Computed values

r2SCAN with spin–orbit coupling gives holes in La5GaTe8 (I-4) (remark: The undoped crystal's own electrons and holes change the coefficient by 10 μV/K or more up to 10¹⁸ per cm³ at 900 K, and the second set's often at heavier doping and lower temperature too. Those values hang on the gap, and on giving electrons and holes the same relaxation time. r2SCAN usually makes a gap too narrow. HSE06 gives these bands a gap of 1.38 eV) a maximum S²σ/τ at 300 K of 11 ×10¹⁰ W/(m K² s), a maximum S²σ/τ at 600 K of 18 ×10¹⁰ W/(m K² s) and a maximum S²σ/τ at 900 K of 20 ×10¹⁰ W/(m K² s).
r2SCAN with spin–orbit coupling gives holes in Ca3VN3 (Cmcm) (remark: The undoped crystal's own electrons and holes change the coefficient by 10 μV/K or more up to 10¹⁹ per cm³ at 900 K, and the second set's often at heavier doping and lower temperature too. Those values hang on the gap, and on giving electrons and holes the same relaxation time. r2SCAN usually makes a gap too narrow. HSE06 gives these bands a gap of 1.89 eV) a maximum S²σ/τ at 300 K of 43 ×10¹⁰ W/(m K² s), a maximum S²σ/τ at 600 K of 54 ×10¹⁰ W/(m K² s) and a maximum S²σ/τ at 900 K of 59 ×10¹⁰ W/(m K² s).